1. monoclinic As2Se3(010) deposited on hexagonal WSe2(0001): r2SCAN+rVV10 work of separation 0.290 J/m², shortest distance across 3.33 Å, interface dipole 0.0397 eV